Computed values

Crystal; Space group; Functional; Result
Ti2MoGe2Si4; C222; r²SCAN; volume of the conventional unit cell (Z = 2) 257.3 Å³
La2CoAuC; P4/mmm; MACE-MPA-0 (machine-learned potential); cell volume (Z = 1) 104.2 Å³
hexagonal La2O2S; P-3m1; SevenNet-l3i5+D3(BJ) (machine-learned potential); "volume of the conventional unit cell 97.34 Å³; number of formula units Z 1; volume per atom 19.47 Å³"
LaYAl2O6; P4/mmm; RPBE; "volume of the conventional unit cell 109.0 Å³; number of formula units Z 1"
Ba2SrIrO6; Fm-3m; SevenNet-l3i5 (machine-learned potential); volume of the conventional unit cell (Z = 4) 652.5 Å³
Be4ThN4; I41/amd; r²SCAN; volume of the conventional unit cell (36 atoms) 345.2 Å³
Na3Ca2ReO6; C2/m; r²SCAN; unit cell volume (Z = 2) 302.4 Å³
CdI2-type SiS2; -; r2SCAN+D4; "unit cell volume 54.78 Å³; number of atoms in the cell 3"
ZrAuGa; P63/mmc; SCAN+rVV10; unit cell volume (Z = 2) 106.4 Å³
MgZrN2; R-3m; r²SCAN; "unit cell volume (hexagonal axes) 137.3 Å³; number of atoms in the cell 12"
ScAlN2; P3m1; RPBE; "conventional cell volume 51.34 Å³; number of formula units Z 1"
Ca2IrAgN; P4/mmm; MACE-MPA-0 (machine-learned potential); "cell volume V 97.93 Å³; number of formula units Z 1"